{"compound": "LaCu2Sn2", "space_group": "#139", "method": "DFT (r2SCAN)", "interband ε2 (0.5 eV)": 12, "interband ε2 (0.75 eV)": 24, "interband ε2 (1 eV)": 26, "interband ε2 (1.25 eV)": 22, "interband ε2 (1.5 eV)": 18, "interband ε2 (2 eV)": 16}
{"compound": "AgAuGa", "space_group": "#187", "method": "DFT (r2SCAN)", "interband ε2 (0.5 eV)": 40, "interband ε2 (0.75 eV)": 44, "interband ε2 (1 eV)": 51, "interband ε2 (1.25 eV)": 32, "interband ε2 (1.5 eV)": 29, "interband ε2 (2 eV)": 19}
{"compound": "LaCu6Zn6", "space_group": "#71", "method": "DFT (r2SCAN)", "interband ε2 (0.5 eV)": 178, "interband ε2 (0.75 eV)": 82, "interband ε2 (1 eV)": 37, "interband ε2 (1.25 eV)": 27, "interband ε2 (1.5 eV)": 20, "interband ε2 (2 eV)": 15}
{"compound": "LaRhPdGa2", "space_group": "#129", "method": "DFT (r2SCAN)", "interband ε2 (3 eV)": 11, "interband ε2 (5 eV)": 6.1}